Computed values

1. AlGa<sub>2</sub>InP<sub>4</sub> (Cm, monoclinic): GFN1-xTB (tight binding) cell volume 366.6 Å³, number of formula units Z 2
2. Al<sub>6</sub>As<sub>12</sub>Ge<sub>2</sub>Hg<sub>3</sub>Si (I222, orthorhombic): r2SCAN+rVV10 cell volume (48 atoms) 1129 Å³
3. TaOsSb (F-43m): r2SCAN cell volume (Z = 4) 237.6 Å³, volume per atom 19.80 Å³
4. AuIn<sub>2</sub>Tb (Cmcm, orthorhombic): r2SCAN cell volume 365.9 Å³, number of formula units Z 4